Formula & Functional & Remark & ion-clamped dielectric constant & Static dielectric constant \\
\hline
amorphous Hf0.73Al0.27OxNy (N/(N+O) = 0.17) & r2SCAN+rVV10 & a learned potential made the glass & 4.60 & 19.8 \\
amorphous Ta2O5-ZrO2-TiO2 (27.4 mol% Ta2O5 and 24.2 mol% TiO2, balance ZrO2) & r2SCAN+rVV10 & a learned potential made the glass & 4.76 & 23.9 \\
amorphous In0.95Ga0.05O1.5 & r2SCAN+rVV10 & a learned potential made the glass & 4.49 & 16.7 \\
amorphous B2O3-CaO (46 mol% B2O3, balance CaO) & r2SCAN+rVV10 & a learned potential made the glass & 2.64 & 8.09 \\
amorphous Si81Al19 oxide & r2SCAN+rVV10 & a learned potential made the glass & 2.20 & 4.18 \\
amorphous WO3/In2O3-doped SnO2 (15.8 mol% WO3 and 5.3 mol% In2O3) & r2SCAN+rVV10 & a learned potential made the glass & 4.32 & 16.0 \\
amorphous Si0.72Y0.28OxNy (N/(N+O) = 0.6) & r2SCAN+rVV10 & a learned potential made the glass & 3.81 & 11.0 \\
amorphous TiO2-WO3-SiO2 (24 mol% WO3 and 9 mol% SiO2, balance TiO2) & r2SCAN+rVV10 & a learned potential made the glass & 4.47 & 19.3 \\